formula  space group  method  ΔE_hull [meV atom⁻¹]  crystal binding energy relative to isolated atoms [eV atom⁻¹]  ρ_calc [g cm⁻³]
SrPdP₂O₇  Imma, #74  r2SCAN  0.0  5.32  4.09